Calculated properties

LaAgAuSn (F-43m) was studied in r²SCAN, where its volume of the conventional unit cell equals 375.7 Å³ and its number of formula units Z equals 4.
SiO2 (Pna21) was studied in Tersoff (force field), where its volume of the conventional unit cell (12 atoms) equals 189.1 Å³ and its volume per atom equals 15.76 Å³.
ordered Cd0.5Zn0.5Te (P3m1) was studied in PET-OMat-S (machine-learned potential), where its volume of the conventional unit cell equals 131.5 Å³ and its number of atoms in the cell equals 4.
zinc-blende CdTe was studied in PET-OMAD-S+D3(BJ) (machine-learned potential), where its volume of the conventional unit cell (Z = 4) equals 263.7 Å³.
Within r²SCAN, TlBi (Fm-3m) is found to have a volume of the conventional unit cell (8 atoms) of 259.0 Å³.
Within GGA-PBE, antifluorite Li2O is found to have a volume of the conventional unit cell of 99.15 Å³ and a number of formula units Z of 4.
Lu3YO6 (Pm) was studied in SevenNet-l3i5+D3(BJ) (machine-learned potential), where its volume of the conventional unit cell (10 atoms) equals 127.4 Å³.
Within r²SCAN, CaMgPH (P4/nmm) is found to have a volume of the conventional unit cell (Z = 2) of 139.9 Å³.